Computed values

When Y<sub>2</sub>ScMg in P4/mmm is calculated with r²SCAN, the magnetic moment per atom is 0.29 μB per atom.